At the r2SCAN level, tetragonal Tl$_{2}$ZnSe$_{4}$ in I$\bar{4}$ shows a r2SCAN-calculated gap in the absence of spin-orbit effects of 0.58 eV.

According to r2SCAN+rVV10, Sr3ScP3 in P21/c has a ΔE$_{hull}$ of 33 meV atom⁻¹, an E$_{coh}$ per atom of 4.34 eV per atom and a theoretical density of 3.30 g/cm3.

At the r2SCAN level, monoclinic Ba$_{2}$Pd$_{6}$InGe in C2/m shows a ρλ figure of merit along the worst transport axis of 34.4 ×10⁻¹⁶ Ω m².

At the HSE06 level, tetragonal potassium chloropalladite in P4/mmm shows an electronic part of the relative permittivity (ε$_{el}$) of 2.66, an index of refraction (n) of 1.63, an optical birefringence of 0.153, a below-bandgap Fresnel reflectance of 0.057 and an electronic polarizability volume of 16.7 Å³ per formula unit. Experiment gives it a refractive index of 1.71 (at 589 nm, in the basal plane).

According to HSE06, rhombohedral BiSiSe$_{3}$ in R$\bar{3}$ has a theoretical VBM–CBM gap of 1.30 eV.

According to r2SCAN+U, triclinic MnInF$_{4}$ in P$\bar{1}$ has a 24 component of the elastic stiffness tensor in Voigt notation of -0.2 GPa, a 25 component of the elastic stiffness tensor in Voigt notation of -8.5 GPa, a 26 component of the elastic stiffness tensor in Voigt notation of -1.2 GPa, a 34 component of the elastic stiffness tensor in Voigt notation of -24.0 GPa, a 35 component of the elastic stiffness tensor in Voigt notation of 13.4 GPa and a 36 component of the elastic stiffness tensor in Voigt notation of 5.8 GPa.

At the r2SCAN+rVV10 level, monoclinic InSbS$_{4}$ in P2/m shows a magnitude of C$_{Q}$(Sb) of 84.4 MHz and a highest nuclear quadrupole resonance frequency of antimony of 25.2 MHz.

According to r2SCAN+rVV10, orthorhombic Bi$_{2}$SiO$_{5}$ (110) covered by fcc Pd (100) has a shortest interatomic distance across the interface of 2.16 angstrom and an interfacial dipole shift of 1.10 eV.

According to r2SCAN+rVV10, monoclinic Na$_{2}$PbReCl$_{8}$ in P2/m has an effective mass of electrons at an angle of 20° to the crystallographic c axis of 32 m0 and an electron eff. mass (20° off the (100) normal) of 44 m0.

According to r2SCAN+U, La2CoInO6 in P21/c has an upper limit of the phonon spectrum of 669 cm-1, a mean vibrational frequency of 317 cm-1, a Debye temperature from the mean phonon frequency of 609 K, a largest phonon band gap of 43 cm-1, a zero-point vibrational energy of 59.0 meV atom⁻¹ and a mass-specific isochoric heat capacity at 298 K of 0.366 J/(g K).

At the r2SCAN+rVV10 level, tetragonal WTeF$_{4}$ in I4mm shows a mean atomic volume of 21.1 A^3/atom.

According to r2SCANh, K2Cd(CN)4 in Fd-3m has a formation enthalpy of -0.12 eV per atom.